compound, symmetry, theory, result
In1 P1, -, DFT (PBEsol), unit cell volume 203.4 Å³; number of formula units Z 4
Hg1 Mg4 S6 Sn3 Te2, "I4mm, #107", PET-OMat-S (machine-learned potential), unit cell volume 805.4 Å³; number of atoms in the cell 32